Simulation summary

Compound; Space group; Functional; Remark; Result
Mg3Pt2Zn2; C2/m; r²SCAN; elastically unstable; "elastic constant (C11) 205 GPa; elastic constant (C12) 89.0 GPa; elastic constant (C13) 49.9 GPa; elastic constant (C22) 205 GPa; elastic constant (C23) 49.8 GPa; elastic constant (C33) 148 GPa"
CsVP2O7; P21/c; r2SCAN+U; -; "elastic constant (C44) 32.7 GPa; elastic constant (C55) 41.9 GPa; elastic constant (C66) 63.5 GPa; elastic constant (C15) -0.6 GPa; elastic constant (C25) 5.3 GPa; elastic constant (C35) 1.9 GPa"
BaSrIn2Sn2; P6_3/mmc, #194; r²SCAN; -; "elastic constant (C11) 76.5 GPa; elastic constant (C12) 24.0 GPa; elastic constant (C13) 25.5 GPa; elastic constant (C33) 35.6 GPa; elastic constant (C44) 28.4 GPa"
Hf4Fe2In5; P2/m; r²SCAN; -; "elastic constant (C44) 72.8 GPa; elastic constant (C55) 51.3 GPa; elastic constant (C66) 72.0 GPa; elastic constant (C15) -15.5 GPa; elastic constant (C25) 2.9 GPa; elastic constant (C35) 8.7 GPa"
LiSrB3S6; Cc, #9; r²SCAN; -; elastic constant (C46) 3.9 GPa
HfZr2Sn; P4/mmm; r²SCAN; -; "elastic constant (C11) 134 GPa; elastic constant (C12) 90.3 GPa; elastic constant (C13) 99.3 GPa; elastic constant (C33) 138 GPa; elastic constant (C44) 80.3 GPa; elastic constant (C66) 77.9 GPa"
Ti3Fe2Co; P-3m1; r²SCAN; -; "elastic constant (C11) 258 GPa; elastic constant (C12) 82.0 GPa; elastic constant (C13) 88.0 GPa; elastic constant (C33) 253 GPa; elastic constant (C44) 94.6 GPa; elastic constant (C14) 8.8 GPa"
MgNiSi2O6; C2/c, #15; r2SCAN+U; -; elastic constant (C46) 14.6 GPa
NiSb2F8; C2/c, #15; r2SCAN+U; -; elastic constant (C46) -0.6 GPa
Ti3AuC; Cmcm, #63; r²SCAN; -; "elastic constant (C11) 308 GPa; elastic constant (C12) 120 GPa; elastic constant (C13) 97.0 GPa; elastic constant (C22) 225 GPa; elastic constant (C23) 117 GPa; elastic constant (C33) 332 GPa"
Ni3PtSi4; Pm, #6; r²SCAN; -; elastic constant (C46) -7.9 GPa
Zr8Sn4CN3; P-3m1, #164; r²SCAN; -; "elastic constant (C11) 234 GPa; elastic constant (C12) 86.0 GPa; elastic constant (C13) 105 GPa; elastic constant (C33) 256 GPa; elastic constant (C44) 93.8 GPa; elastic constant (C14) 0.4 GPa"